Simulation summary

Q: What does HISS give for germanium(II) fluoride [P4/nmm]?
A: The unit-cell volume is 74.90 Å³ and the number of formula units Z is 2.

Q: What does hybrid DFT (HSE06) give for La2S2Te [Immm]?
A: The volume of the conventional unit cell is 358.8 Å³ and the number of formula units Z is 2.